crystal & space group & method & result & measured \\
\hline
SrLaGe$_2$ & Pmc2$_1$, #26 & DFT (r2SCAN) & Sr magnetic moment 0.06 μB; La magnetic moment 0.16 μB & - \\
BaGa$_2$Si$_2$O$_8$ & C2/c, #15 & DFT (r2SCAN) & static relative permittivity 7.9 & BaGa2Si2O8 (phase not stated): static permittivity 7.6 (ceramic, at microwave frequency) \\
tantalum oxide dichloride & C2/m, #12 & r2SCAN+rVV10 & calculated min. direct gap (incl. SOC) 1.21 eV & - \\
Cr$_5$S$_8$ & C2/m, #12 & DFT (r2SCAN) & slope of ln(magnetic moment) vs. ln(volume) 0.44; incompressibility K 67.7 GPa & - \\